PBEsol gives BaPbTi2O6 (Pmm2) a cell volume V of 125.8 Å³ and a number of atoms in the cell of 10.
PBEsol predicts that tetragonal MnAl3 intermetallic (P42/mnm) has a cell volume V of 254.0 Å³ and a number of atoms in the cell of 16.
vdW-DF2 gives orthorhombic scandium gallium indium nitride Sc2Ga2InN5 (Immm) a volume of the unit cell of 238.9 Å³ and a number of formula units Z of 2.
r2SCAN+rVV10 predicts that L12 PdCu3 (Pm-3m) has a cell volume (4 atoms) of 49.26 Å³.
PBEsol gives CoNi5Zn6 (Cmmm) (remark: doubtful: it relaxed to a cell whose proportions differ from the given one's by over 8%) a unit cell volume of 275.0 Å³ and a number of formula units Z of 2.
r2SCAN+D4 predicts that orthorhombic PtSeS (P212121) has a unit cell volume of 260.6 Å³ and a number of formula units Z of 4.
r2SCAN gives rhombohedral BaLa2Si2S2 (R-3m) a conventional cell volume (hexagonal axes) of 542.0 Å³ and a number of atoms in the cell of 21.
PET-OMAD-S (machine-learned potential) predicts that Zn7S6Te (Imm2) has a unit cell volume (28 atoms) of 568.7 Å³.
r2SCAN predicts that tetragonal Na5Tb4Si4O16F (I-4) has a conventional cell volume of 726.6 Å³ and a number of formula units Z of 2.
r2SCAN predicts that tetragonal Y4CSe3 (I4/mmm) has a cell volume (Z = 2) of 358.4 Å³.
r2SCAN predicts that hexagonal BaPd2Pb3 intermetallic (P6/mmm) has a conventional cell volume of 162.0 Å³ and a number of atoms in the cell of 6.
SevenNet-0 (machine-learned potential) gives cubic magnesium titanium nitride MgTi3N (Pm-3m) a unit cell volume of 74.24 Å³ and a number of atoms in the cell of 5.